First-principles data

## V4Mo3 (space group I4/mmm)
PET-OMAD-S (machine-learned potential) results
volume of the conventional unit cell: 194.8 Å³
number of atoms in the cell: 14

## Sc2InN3 (space group I4/mmm)
DFT-LDA results
volume of the conventional unit cell (Z = 2): 137.0 Å³

## Al5InSb6 (space group P31m)
PET-OMat-S (machine-learned potential) results
unit cell volume (12 atoms): 374.4 Å³

## Rb2TiBr2Cl4 (space group I4/mmm)
GGA-PBEsol results
cell volume (18 atoms): 514.2 Å³

## LaCo2P (space group Cmmm)
MACE-MPA-0 (machine-learned potential) results
unit-cell volume: 256.4 Å³
number of formula units Z: 4
volume per atom: 16.03 Å³

## HfRhGe (space group Pnma)
r²SCAN results
cell volume (12 atoms): 195.7 Å³
volume per atom: 16.31 Å³

## ordered In0.625Sc0.375N (space group P-42m)
SevenNet-l3i5 (machine-learned potential) results
volume of the unit cell: 247.5 Å³
number of atoms in the cell: 16
volume per atom: 15.47 Å³

## GaAl4AsSb4 (space group R3m)
GGA-PBEsol results
cell volume V (hexagonal axes, 30 atoms): 836.7 Å³